Compound; Symmetry; Method; Remark; E − EZB [meV per atom]
hexagonal SZn; #194; LDA (VWN); doubtful: it includes the strain energy of another functional's geometry; 300.9